Calculated properties

DFT-r2SCAN run on Al4ScCa (space group F-43m) finished: reflectance (450 nm) = 55 %, reflectance (550 nm) = 66 %, reflectance (633 nm) = 55 %, reflectance (650 nm) = 54 %
DFT-r2SCAN run on AlMg2Sr (space group Cmcm) finished: reflectance (450 nm) = 70 %, reflectance (550 nm) = 70 %, reflectance (633 nm) = 68 %, reflectance (650 nm) = 67 %
DFT-r2SCAN run on Al3NiMg (space group P21/m) finished: reflectance (450 nm) = 66 %, reflectance (550 nm) = 64 %, reflectance (633 nm) = 64 %, reflectance (650 nm) = 64 %
DFT-r2SCAN run on Mg4Sc3Y (space group P4/mmm) finished: reflectance (450 nm) = 53 %, reflectance (550 nm) = 57 %, reflectance (633 nm) = 56 %, reflectance (650 nm) = 56 %
DFT-r2SCAN run on Cu2TiHfSi4 (space group P4mm) finished: reflectance (450 nm) = 52 %, reflectance (550 nm) = 52 %, reflectance (633 nm) = 56 %, reflectance (650 nm) = 57 %
DFT-r2SCAN run on AlMo4Ti (space group C2/m) finished: reflectance (450 nm) = 57 %, reflectance (550 nm) = 56 %, reflectance (633 nm) = 57 %, reflectance (650 nm) = 57 %
DFT-r2SCAN run on ScMgGe2 (space group P4/mmm) finished: reflectance (450 nm) = 58 %, reflectance (550 nm) = 63 %, reflectance (633 nm) = 66 %, reflectance (650 nm) = 67 %
DFT-r2SCAN run on Zn2NiMg (space group I4/mmm) finished: reflectance (450 nm) = 62 %, reflectance (550 nm) = 60 %, reflectance (633 nm) = 58 %, reflectance (650 nm) = 57 %
DFT-r2SCAN run on In4Zr3Sc (space group P4/mmm) finished: reflectance (450 nm) = 47 %, reflectance (550 nm) = 46 %, reflectance (633 nm) = 47 %, reflectance (650 nm) = 48 %
r2SCAN+rVV10 run on La3SiN (space group P4/mbm) finished: reflectance (450 nm) = 45 %, reflectance (550 nm) = 45 %, reflectance (633 nm) = 43 %, reflectance (650 nm) = 43 %
DFT-r2SCAN run on AuNbZr (space group P4/nmm) finished: reflectance (450 nm) = 53 %, reflectance (550 nm) = 52 %, reflectance (633 nm) = 51 %, reflectance (650 nm) = 52 %
DFT-r2SCAN run on Sc4Pd2In5 (space group P2/m) finished: reflectance (450 nm) = 47 %, reflectance (550 nm) = 54 %, reflectance (633 nm) = 58 %, reflectance (650 nm) = 58 %
DFT-r2SCAN run on Mg5PdPb (space group P4/mmm) finished: reflectance (450 nm) = 73 %, reflectance (550 nm) = 71 %, reflectance (633 nm) = 70 %, reflectance (650 nm) = 69 %
DFT-r2SCAN run on VNbC (space group P3m1) finished: reflectance (450 nm) = 54 %, reflectance (550 nm) = 55 %, reflectance (633 nm) = 54 %, reflectance (650 nm) = 54 %
DFT-r2SCAN run on Au4Y3Ge2 (space group C2/m) finished: reflectance (450 nm) = 44 %, reflectance (550 nm) = 55 %, reflectance (633 nm) = 58 %, reflectance (650 nm) = 58 %
DFT-r2SCAN run on Cu3Si (space group Pmm2) finished: reflectance (450 nm) = 57 %, reflectance (550 nm) = 66 %, reflectance (633 nm) = 73 %, reflectance (650 nm) = 73 %
r2SCAN+U run on RuNiBa2O6 (space group Fm-3m) finished: reflectance (450 nm) = 37 %, reflectance (550 nm) = 33 %, reflectance (633 nm) = 32 %, reflectance (650 nm) = 31 %
DFT-r2SCAN run on Sr2Ag2Sn3 (space group Cmcm) finished: reflectance (450 nm) = 51 %, reflectance (550 nm) = 51 %, reflectance (633 nm) = 47 %, reflectance (650 nm) = 45 %
DFT-r2SCAN run on InZr2ScC (space group P4/mmm) finished: reflectance (450 nm) = 60 %, reflectance (550 nm) = 51 %, reflectance (633 nm) = 47 %, reflectance (650 nm) = 46 %
DFT-r2SCAN run on Mg3AuGa3 (space group C2/m) finished: reflectance (450 nm) = 69 %, reflectance (550 nm) = 65 %, reflectance (633 nm) = 65 %, reflectance (650 nm) = 65 %
DFT-r2SCAN run on Ca4SiP (space group I41/amd) finished: reflectance (450 nm) = 32 %, reflectance (550 nm) = 27 %, reflectance (633 nm) = 25 %, reflectance (650 nm) = 25 %
DFT-r2SCAN run on Al6GaTi2 (space group C2/m) finished: reflectance (450 nm) = 59 %, reflectance (550 nm) = 60 %, reflectance (633 nm) = 61 %, reflectance (650 nm) = 61 %
DFT-r2SCAN run on Ga3RuLa (space group Pm-3m) finished: reflectance (450 nm) = 50 %, reflectance (550 nm) = 40 %, reflectance (633 nm) = 42 %, reflectance (650 nm) = 42 %
DFT-r2SCAN run on Co4Hf3Mg (space group R-3m) finished: reflectance (450 nm) = 49 %, reflectance (550 nm) = 46 %, reflectance (633 nm) = 48 %, reflectance (650 nm) = 48 %